Calculated properties

Calculations on magnesium titanium phosphate (MgTi₄(PO₄)₆) in R3̄ with r2SCAN yield an in-plane (ab) electron effective mass of 25 m_0 and an effective electron mass in the c direction of 35 m_0.

With r2SCAN, we obtain for GaIr₃ in I4/mmm a maximum ρλ over the transport axes of 32.7 ×10⁻¹⁶ Ω m².

Calculations on BaMg2Zn2 in I4/mmm with r2SCAN yield a L* of 86, a CIELAB a* of -2, a color parameter b* of 3 and a chroma (C*_ab) of 4.

With HSE06, we obtain for BaNi₂ScSi₂ in P4mm a theoretical bandgap energy of 0.00 eV.

With r2SCAN+rVV10, we obtain for C₇H₁₄BiNO₂S₂ in P2₁ a second-order elastic constant C46 of -0.9 GPa.

With HSE12s, we obtain for a neutral Sc-site vacancy (next to 2 B, 2 Br and 2 Cl) in BBrCl₄Sc₄ in C2/m (30-atom cell) a mean density of states in a window of roughly ±0.4 eV centred on E_F of 0.221 states/eV per atom.

Calculations on LaScPd2Si2 in P-3m1 with r2SCAN yield a Drude plasma frequency of 4.16 eV, an rms Fermi velocity ⟨v_F²⟩^(1/2) of 5.93 ×10⁵ m/s, a ρ_0λ product of 17.5 ×10⁻¹⁶ Ω m², a lowest plasma frequency ω_p of 3.76 eV, a plasma frequency along the direction where it is highest of 4.34 eV and a ρλ along the most favorable axis of 16.9 ×10⁻¹⁶ Ω m².

With HSE06, we obtain for Rb3PbMg2F9 in P-3m1 a theoretical bandgap energy of 6.69 eV.

Calculations on Nb₂NiRuSn₂ in I4̄2d with r2SCAN yield a √⟨u_c²⟩ of Nb at 298 K of 0.062 angstrom, a √⟨u_⊥c²⟩ of Nb at 298 K of 0.062 angstrom, a √⟨u_c²⟩ of Ni at 298 K of 0.067 angstrom, a √⟨u_⊥c²⟩ of Ni at 298 K of 0.067 angstrom, a √⟨u_c²⟩ of Ru at 298 K of 0.059 angstrom and a √⟨u_⊥c²⟩ of Ru at 298 K of 0.059 angstrom.

With r2SCAN+rVV10, we obtain for the (100) C₁₀H₁₂MnN₂O₆ surface in C2/c (outermost layer half a layer of H, subsurface H) an E_surf of 0.17 J/m².

Calculations on the Al-Sn pair (Al_Ga–Sn_Ga) in indium gallium zinc oxide (InGaZnO₄) in P2/m (an ordered alloy) with r2SCAN yield a lowest energy found at a separation of 4.51 Å relative to the nearest-neighbor pair (charge state +1) of 0.02 eV and a lowest energy found at a separation of 4.61 Å relative to the nearest-neighbor pair (charge state +1) of 0.03 eV.

Calculations on BaCr₄O₁₂Sb₂ in I4/m with r2SCAN+U (remark: elastically unstable) yield a second-order elastic constant C11 of 176 GPa, a second-order elastic constant C12 of 152 GPa, a second-order elastic constant C13 of 88.6 GPa, a second-order elastic constant C33 of 341 GPa, a second-order elastic constant C44 of 78.5 GPa and a second-order elastic constant C66 of 51.5 GPa.